With r2SCAN+rVV10, we obtain for K3Tb3HfS8 (#166) a hole effective mass mh* in the (001) plane of 0.59 m_e and an effective hole mass along the crystallographic c axis of 8.2 m_e. Calculations on Rb(H2SO4)(HSO4) (#14) with r²SCAN yield a m* of holes at 12° from the c-axis of 13 m_e, a hole effective mass along the b axis of 23 m_e and a mh at 12° to the (100) plane normal of 24 m_e.